CdZnS2 [Pna21], at 300 K; r2SCAN; phonon frequency below which 50% of the heat is carried: 38 cm⁻¹; phonon frequency below which 90% of the heat is carried: 77 cm⁻¹
La2YAg3 intermetallic [P4/mmm, tetragonal]; r2SCAN; shortest Y–Ag distance: 3.12 angstrom; shortest La–Ag distance: 3.29 angstrom
La2Ag4Al5 intermetallic [Fmmm, orthorhombic]; r2SCAN; volume-specific absorption cross-section σ_abs/V of a small sphere in H₂O (400–700 nm): 15 μm²/μm³; volume-specific absorption cross-section σ_abs/V of a small sphere in H₂O (700–1350 nm): 4.6 μm²/μm³
Rb4PrHo3Se8 (rubidium praseodymium holmium selenide) [R-3m, rhombohedral]; HSE06 (remark: 4f levels left out); computed electronic band gap: 2.67 eV